Calculated properties

## Na4Cu6Mg2As4S13 [I-42m]
HSE results
unit-cell volume (Z = 2): 1309 Å³
volume per atom: 22.57 Å³

## CuPt-ordered In2AsSb
r²SCAN results
unit-cell volume (hexagonal axes): 382.2 Å³
number of atoms in the cell: 12
volume per atom: 31.85 Å³

## Pd2AgBi [Fm-3m]
r2SCAN+rVV10 results
unit-cell volume (Z = 4): 285.9 Å³

## Zr7NiSi8 [Pm]
MACE-MPA-0 (machine-learned potential) results
unit-cell volume: 275.5 Å³
number of atoms in the cell: 16
volume per atom: 17.22 Å³

## L12 AgCu3 [Pm-3m]
GGA-PBEsol results
unit-cell volume: 50.82 Å³
number of formula units Z: 1
volume per atom: 12.71 Å³

## Y3CS2 [P-3m1]
GGA-PBEsol results
unit-cell volume (6 atoms): 114.1 Å³

## Ta2SiP3 [P-4m2]
rev-vdW-DF2 results
unit-cell volume: 90.80 Å³
number of atoms in the cell: 6

## Co7Ni3 [C2/m]
GGA-PBEsol results
unit-cell volume: 207.5 Å³
number of atoms in the cell: 20
volume per atom: 10.38 Å³

## Rb4P2Se6·4H2O [Pnnm]
r²SCAN results
unit-cell volume: 930.7 Å³
number of atoms in the cell: 48

## Be4UN4 [I4/m]
r²SCAN results
unit-cell volume (18 atoms): 152.3 Å³

## ScNi6Al6 [Immm]
GGA-PBE results
unit-cell volume (Z = 2): 344.5 Å³

## PbBi2Te4 [I-4m2]
GGA-PBE results
unit-cell volume: 520.4 Å³
number of formula units Z: 2
volume per atom: 37.17 Å³

## Li4SeS [P4/mmm]
MS2 results
unit-cell volume: 98.46 Å³
number of formula units Z: 1
volume per atom: 16.41 Å³

## Ni4As5 [P-6m2]
r²SCAN results
unit-cell volume: 137.8 Å³
number of atoms in the cell: 9

## Ba2HfZrO6 [P4/mmm]
GGA-PBEsol results
unit-cell volume: 144.9 Å³
number of atoms in the cell: 10
volume per atom: 14.49 Å³

## MgZr2In [Fm-3m]
r2SCAN-L results
unit-cell volume: 348.7 Å³
number of atoms in the cell: 16